HfTaIn4 [P4/mmm, #123]; rev-vdW-DF2; unit-cell volume (Z = 1): 135.7 Å³; volume per atom: 22.61 Å³
zinc-blende SiGe; PBE; cell volume V: 175.3 Å³; number of formula units Z: 4; volume per atom: 21.91 Å³
InCl [P4/nmm, #129]; r2SCAN+rVV10; conventional cell volume (4 atoms): 116.8 Å³; volume per atom: 29.19 Å³
Mg3CdIr4Rh4Al4 [P-43m, #215]; r²SCAN; volume of the conventional unit cell: 226.3 Å³; number of formula units Z: 1